Simulation summary

r2SCAN+rVV10 run on K3YU2S6 [C2/m] finished: V_zz at the Y nucleus = 1.65 ×10²¹ V/m², asymmetry parameter of the electric field gradient at Y = 0.10
r2SCAN meta-GGA run on Y2Au4Zn3In [P-4m2] finished: V_zz at the Y nucleus = 4.66 ×10²¹ V/m², asymmetry parameter of the electric field gradient at Y = 0.11, V_zz at the In nucleus = -7.65 ×10²¹ V/m², asymmetry parameter of the electric field gradient at In = 0.00, In NQCC (absolute value) = 143 MHz, highest zero-field quadrupole resonance frequency of the In nuclei = 23.8 MHz
r2SCAN+rVV10 run on Cs2(N3)I [P4/mbm] finished: V_zz at the Cs nucleus = 0.30 ×10²¹ V/m², asymmetry parameter of the electric field gradient at Cs = 0.00, Cs NQCC (absolute value) = 0.025 MHz, highest zero-field quadrupole resonance frequency of the Cs nuclei = 0.005 MHz, V_zz at the I nucleus = 2.17 ×10²¹ V/m², asymmetry parameter of the electric field gradient at I = 0.15
r2SCAN meta-GGA run on MnNi5As [P4/mmm] finished: V_zz at the Mn nucleus = -0.65 ×10²¹ V/m², asymmetry parameter of the electric field gradient at Mn = 0.00, Mn NQCC (absolute value) = 5.15 MHz, highest zero-field quadrupole resonance frequency of the Mn nuclei = 1.54 MHz, V_zz at the As nucleus = 3.25 ×10²¹ V/m², asymmetry parameter of the electric field gradient at As = 0.00
r2SCAN meta-GGA run on Co3Ni [Pm-3m] finished: V_zz at the Co nucleus = 0.68 ×10²¹ V/m², asymmetry parameter of the electric field gradient at Co = 0.00, Co NQCC (absolute value) = 6.86 MHz, highest zero-field quadrupole resonance frequency of the Co nuclei = 1.47 MHz, V_zz at the Ni nucleus = 0.00 ×10²¹ V/m²
r2SCAN meta-GGA run on Sr3SeF3 [R-3] finished: V_zz at the F nucleus = -0.98 ×10²¹ V/m², asymmetry parameter of the electric field gradient at F = 0.26
r2SCAN meta-GGA run on Y6P3TeSe2 [C2/m] finished: V_zz at the Te nucleus = -1.61 ×10²¹ V/m², asymmetry parameter of the electric field gradient at Te = 0.82, V_zz at the Se nucleus = 1.60 ×10²¹ V/m², asymmetry parameter of the electric field gradient at Se = 0.52
r2SCAN meta-GGA run on Y4CoPd3 [Pmm2] finished: V_zz at the Co nucleus = 3.28 ×10²¹ V/m², asymmetry parameter of the electric field gradient at Co = 0.11, Co NQCC (absolute value) = 33.3 MHz, highest zero-field quadrupole resonance frequency of the Co nuclei = 7.13 MHz
r2SCAN meta-GGA run on Au2InSn2 [P21/m] finished: V_zz at the In nucleus = -3.57 ×10²¹ V/m², asymmetry parameter of the electric field gradient at In = 0.40, In NQCC (absolute value) = 66.7 MHz, highest zero-field quadrupole resonance frequency of the In nuclei = 11.0 MHz
r2SCAN meta-GGA run on AgCuSe4 [P2/c] finished: V_zz at the Ag nucleus = -5.35 ×10²¹ V/m², asymmetry parameter of the electric field gradient at Ag = 0.49, V_zz at the Cu nucleus = -1.87 ×10²¹ V/m², asymmetry parameter of the electric field gradient at Cu = 0.79, Cu NQCC (absolute value) = 9.93 MHz, highest zero-field quadrupole resonance frequency of the Cu nuclei = 5.45 MHz
r2SCAN meta-GGA run on ScHfIrGa [P4mm] finished: V_zz at the Ga nucleus = 1.43 ×10²¹ V/m², asymmetry parameter of the electric field gradient at Ga = 0.00, Ga NQCC (absolute value) = 5.93 MHz, highest zero-field quadrupole resonance frequency of the Ga nuclei = 2.97 MHz
r2SCAN meta-GGA run on Pd2ZnSi2 [C2/m] finished: V_zz at the Pd nucleus = 5.67 ×10²¹ V/m², asymmetry parameter of the electric field gradient at Pd = 0.45, Pd NQCC (absolute value) = 90.6 MHz, highest zero-field quadrupole resonance frequency of the Pd nuclei = 26.2 MHz, V_zz at the Zn nucleus = -10.0 ×10²¹ V/m², asymmetry parameter of the electric field gradient at Zn = 0.32
r2SCAN meta-GGA run on Li2CoIn8 [P4/mmm] finished: V_zz at the Li nucleus = 0.01 ×10²¹ V/m²
r2SCAN+rVV10 run on Ag2InSbS4 [Pmn21] finished: V_zz at the Sb nucleus = -17.1 ×10²¹ V/m², asymmetry parameter of the electric field gradient at Sb = 0.23, Sb NQCC (absolute value) = 225 MHz, highest zero-field quadrupole resonance frequency of the Sb nuclei = 66.7 MHz
r2SCAN meta-GGA run on Zn2GeSiAs4 [I-4] finished: V_zz at the Ge nucleus = -0.062 ×10²¹ V/m², asymmetry parameter of the electric field gradient at Ge = 0.00, Ge NQCC (absolute value) = 0.294 MHz, highest zero-field quadrupole resonance frequency of the Ge nuclei = 0.049 MHz, V_zz at the Si nucleus = 0.117 ×10²¹ V/m², asymmetry parameter of the electric field gradient at Si = 0.00
r2SCAN meta-GGA run on Ca2Rh2B [C2/c] finished: V_zz at the Ca nucleus = -4.76 ×10²¹ V/m², asymmetry parameter of the electric field gradient at Ca = 0.84, Ca NQCC (absolute value) = 4.70 MHz, highest zero-field quadrupole resonance frequency of the Ca nuclei = 0.930 MHz, V_zz at the Rh nucleus = -12.0 ×10²¹ V/m², asymmetry parameter of the electric field gradient at Rh = 0.36